First-principles data

[hybrid DFT (HSE06)] Zr₃PtRhPdAlIn₂ in Pm: unit-cell volume = 167.1 Å³, number of atoms in the cell = 9, volume per atom = 18.56 Å³
[r2SCAN+rVV10] C12H12BrIO2 in P-1: cell volume (56 atoms) = 637.3 Å³
[AM05] Ta₂AsP in Pmc2₁: volume of the conventional unit cell = 131.3 Å³, number of formula units Z = 2
[r2SCAN+rVV10] Ba₂HgS₃ in Pnma: volume of the unit cell = 669.8 Å³, number of atoms in the cell = 24